First-principles data

r2SCAN predicts that rhombohedral RbAsS2 (R-3m) has a total spin moment of 0.00 μB per formula unit. PBE gives tetragonal LuY2C6 (I4/mmm) a total spin moment of 0.00 μB per formula unit. r2SCAN0 predicts that LiCa7Te8F48 (I4mm) (remark: the magnetic order is undecided) has a total spin moment of 1.00 μB per formula unit. r2SCAN+U gives orthorhombic CaFe2TeO6 (Cmc21) a total spin moment of 0.00 μB per formula unit. r2SCAN predicts that Mg2Ni4C (I41/amd) has a total spin moment of 0.00 μB per formula unit. PBEsol gives rhombohedral Hf2TaNbC4 (R-3m) a total spin moment of 0.00 μB per formula unit. r2SCAN predicts that tetragonal SiHS (I41) has a total spin moment of 0.00 μB per formula unit. r2SCAN predicts that pseudowollastonite-type BaGeO3 has a total spin moment of 0.00 μB per formula unit. PBE predicts that K3VS4 (I-43m) has a total spin moment of 0.00 μB per formula unit. PBEsol gives Cu3Au-type Ni3Mn a total spin moment of 4.62 μB per formula unit. PBE predicts that VO2 (P42nm) (remark: not the ground state) has a total spin moment of 0.00 μB per formula unit. r2SCAN predicts that tetragonal SrEuPd4Sn4 (P4mm) (remark: another spin order may be lower) has a total spin moment of 7.02 μB per formula unit. PBE gives cubic Li2BeF4 (Fd-3m) a total spin moment of 0.00 μB per formula unit. r2SCAN gives rhombohedral Ba7In4HfTa4O24 (R3m) a total spin moment of 0.00 μB per formula unit. r2SCAN+rVV10 predicts that tetragonal La4Gd2Pb2C (I4/mmm) has a total spin moment of 0.00 μB per formula unit. r2SCAN gives tetragonal Bi2MgO4 (P42/mbc) a total spin moment of 0.00 μB per formula unit.